1. monoclinic Pb2Se4Si (P2_1/c): GGA-PBE volume of the conventional unit cell (28 atoms) 871.8 Å³
2. monoclinic La3Pt2Si4 (C2/m): r²SCAN+SOC unit cell volume (Z = 2) 400.3 Å³, volume per atom 22.24 Å³
3. trigonal F6Ga3NaO2 (P-3m1): r²SCAN0 volume of the conventional unit cell 147.8 Å³, number of formula units Z 1, volume per atom 12.32 Å³
4. Al2AsSb (P-4m2): GGA-PBE unit cell volume 107.1 Å³, number of formula units Z 1, volume per atom 26.78 Å³
5. orthorhombic AuRbTe (Pmma): r²SCAN volume of the unit cell (6 atoms) 236.6 Å³, volume per atom 39.44 Å³
6. orthorhombic IrLaPt (Imma): r²SCAN cell volume 232.9 Å³, number of formula units Z 4, volume per atom 19.41 Å³
7. tetragonal AgAsGa2S2 (I-4m2): HISS unit cell volume (12 atoms) 262.8 Å³
8. L12 Fe3Pt (Pm-3m): r²SCAN volume of the unit cell (Z = 1) 52.43 Å³
9. rhombohedral CuFe3Rh4 (R-3m): r²SCAN volume of the unit cell (hexagonal axes) 317.0 Å³, number of atoms in the cell 24
10. Rb2NiF6 (P-3m1): r²SCAN cell volume 137.3 Å³, number of formula units Z 1
11. monoclinic Cu9Lu2P7V3 (Pm): GGA-PBE conventional cell volume (Z = 1) 286.4 Å³
12. rhombohedral Cu2SbSn (R-3m): r²SCAN (remark: doubtful: it relaxed to a cell whose proportions differ from the given one's by over 8%) volume of the conventional unit cell (hexagonal axes) 234.8 Å³, number of atoms in the cell 12